Simulation summary

rhombohedral sodium calcium mercury fluoride Na₂CaHgF₆ (space group R3, rhombohedral) by DFT-r2SCAN → avg. Bader charge (Na) 0.90 e, avg. Bader charge (Ca) 1.67 e, avg. Bader charge (Hg) 1.32 e, avg. Bader charge (F) -0.80 e
triclinic C₁₉H₁₄Au₂Cl₂NP (space group P1̄, triclinic) by r²SCAN+rVV10 → avg. Bader charge (N) -1.57 e, avg. Bader charge (H) 0.07 e, avg. Bader charge (Au) 0.22 e, avg. Bader charge (C) -0.05 e, avg. Bader charge (P) 2.09 e, avg. Bader charge (Cl) -0.55 e
tetragonal lanthanum yttrium manganese silicide LaYMn₄Si₄ (space group P4/mmm, tetragonal) by DFT-r2SCAN → avg. Bader charge (La) 1.45 e, avg. Bader charge (Y) 1.71 e, avg. Bader charge (Mn) 0.32 e, avg. Bader charge (Si) -1.12 e
monoclinic calcium metaborate (space group Cc, monoclinic) by DFT-r2SCAN → avg. Bader charge (Ca) 1.66 e, avg. Bader charge (B) 2.41 e, avg. Bader charge (O) -1.62 e
cubic intermetallic GdCr₂Al₂₀ (space group Fd3̄m, cubic) by DFT-r2SCAN → avg. Bader charge (Gd) 1.24 e, avg. Bader charge (Cr) -1.58 e, avg. Bader charge (Al) 0.10 e
orthorhombic intermetallic La₃Au (space group Pnma, orthorhombic) by DFT-r2SCAN → avg. Bader charge (La) 0.68 e, avg. Bader charge (Au) -2.05 e
cubic manganese gold sulfide Mn₅AuS₈ (space group F4̄3m, cubic) by DFT-r2SCAN → avg. Bader charge (Mn) 1.32 e, avg. Bader charge (Au) 0.27 e, avg. Bader charge (S) -0.86 e
orthorhombic intermetallic TiRhCu (space group Pnma, orthorhombic) by DFT-r2SCAN → avg. Bader charge (Ti) 1.47 e, avg. Bader charge (Rh) -1.20 e, avg. Bader charge (Cu) -0.27 e